CdSnO2 (Pmm2), under 8 GPa
functional: r2SCAN+D3(BJ)
calculated band gap: 0.45 eV

Fe4PtNi3 (R3m), (11-20) face, 5.1-Å-thick slab
functional: DFT (r2SCAN)
calculated band gap: 0.00 eV

BaSrTaNbO7 (Cm)
functional: hybrid DFT (HSE06)
calculated band gap: 3.24 eV

Rh2CuSi (Fm-3m)
functional: r2SCAN-L
calculated band gap: 0.00 eV

YBi15O24 (Pm)
functional: G0W0 with spin-orbit coupling
calculated band gap: 2.70 eV

NiInZrTe3 (P21/m)
functional: r2SCAN+rVV10
calculated band gap: 0.00 eV

Zn2PaPuO8 (Cmmm)
functional: hybrid DFT (HSE06)
calculated band gap: 2.13 eV

NaTlS (P3m1)
functional: hybrid DFT (HSE06)
calculated band gap: 2.19 eV

AuBrF2 (C2/m)
functional: hybrid DFT (HSE06)
calculated band gap: 2.66 eV

SnC (P-4m2)
functional: hybrid DFT (HSE06)
calculated band gap: 0.00 eV

GaAl4PAs4 (Imm2), at 6 GPa
functional: r2SCAN+SOC
calculated band gap: 1.61 eV

LaPt2ZnAg (F222)
functional: hybrid DFT (HSE06)
calculated band gap: 0.00 eV